PTeSe3 (P2_1/c) by r2SCAN+rVV10 => isochoric heat capacity (50 K) 55.5 J/(mol K), isochoric heat capacity (100 K) 83.5 J/(mol K), isochoric heat capacity (200 K) 106.5 J/(mol K), isochoric heat capacity (298 K) 115.0 J/(mol K), isochoric heat capacity (600 K) 122.0 J/(mol K), isochoric heat capacity (1000 K) 123.5 J/(mol K)
Mn2Ga5 (P4/mbm) by DFT-r2SCAN => isochoric heat capacity (50 K) 47.6 J/(mol K), isochoric heat capacity (100 K) 113.4 J/(mol K), isochoric heat capacity (200 K) 154.7 J/(mol K), isochoric heat capacity (298 K) 165.2 J/(mol K), isochoric heat capacity (600 K) 172.2 J/(mol K), isochoric heat capacity (1000 K) 173.6 J/(mol K)